First-principles data

Formula	Space group	Case	Theory	Average Mössbauer isomer shift (IS) referenced to CaSnO3 or SnO2 [mm/s]
Sc4Hf2Sn3C3	C2/c	119Sn Mössbauer spectrum	r2SCAN	2.15
Mg5GaSn4	P4/mmm	119Sn nuclear gamma resonance (NGR) spectrum	r2SCAN	2.45
Sr2Zn3Sn5	Ibam	119Sn Mössbauer spectrum	r2SCAN	2.22